{"formula": "RbPS2", "sg": "Cc", "xc": "optPBE-vdW", "unit-cell volume [Å³]": 488.6, "number of formula units Z": 4}
{"formula": "TiPdIn", "sg": "P6_3/mmc", "xc": "LAK", "unit cell volume [Å³]": 110.2, "number of atoms in the cell": 6}
{"formula": "CuAuAgZn4", "sg": "P2/m", "xc": "DFT-PBEsol", "unit cell volume (14 atoms) [Å³]": 211.8}
{"formula": "beta-manganous sulfide", "sg": "F-43m", "xc": "r2SCAN+rVV10", "cell volume (8 atoms) [Å³]": 167.7, "volume per atom [Å³]": 20.96}
{"formula": "Ge5Sn", "sg": "Imm2", "xc": "DFT-r2SCAN", "conventional cell volume (12 atoms) [Å³]": 296.8}
{"formula": "Mn3GaN (manganese gallium nitride)", "sg": "Pm-3m", "xc": "DFT (LDA)", "unit cell volume [Å³]": 50.20, "number of atoms in the cell": 5, "volume per atom [Å³]": 10.04}
{"formula": "AgFe2SbTe4", "sg": "Fmm2", "xc": "SevenNet-l3i5 (machine-learned potential)", "remark": "not the ground state; doubtful: it relaxed to a cell whose proportions differ from the given one's by over 8%", "volume of the unit cell [Å³]": 895.8, "number of atoms in the cell": 32, "volume per atom [Å³]": 27.99}
{"formula": "RuAl7", "sg": "Cmmm", "xc": "DFT-HSE06", "unit-cell volume [Å³]": 240.9, "number of atoms in the cell": 16}
{"formula": "TiCr2", "sg": "Fd-3m", "xc": "DFT-r2SCAN", "volume of the conventional unit cell [Å³]": 317.8, "number of atoms in the cell": 24}
{"formula": "SnVN2", "sg": "R-3m", "xc": "DFT-PBE", "unit cell volume (hexagonal axes) [Å³]": 150.4, "number of formula units Z": 3, "volume per atom [Å³]": 12.54}
{"formula": "CBrN", "sg": "Imm2", "xc": "rev-vdW-DF2", "volume of the conventional unit cell [Å³]": 142.9, "number of formula units Z": 2}
{"formula": "La2AuZnSi2", "sg": "P-6m2", "xc": "DFT-r2SCAN", "unit-cell volume (6 atoms) [Å³]": 139.0}
{"formula": "Ca3PbF8", "sg": "Pm-3m", "xc": "PET-MAD-S 1.6 (machine-learned potential)", "conventional cell volume (12 atoms) [Å³]": 173.6, "volume per atom [Å³]": 14.47}
{"formula": "double perovskite Ba2MgMoO6", "xc": "DFT-HSE06", "cell volume [Å³]": 526.7, "number of atoms in the cell": 40}
{"formula": "In3AlP4", "sg": "P3m1", "xc": "DFT-PBEsol", "unit-cell volume [Å³]": 192.6, "number of formula units Z": 1}
{"formula": "In7PAs4Sb2", "sg": "R3m", "xc": "DFT (LDA)", "conventional cell volume (hexagonal axes) [Å³]": 1215, "number of formula units Z": 3, "volume per atom [Å³]": 28.93}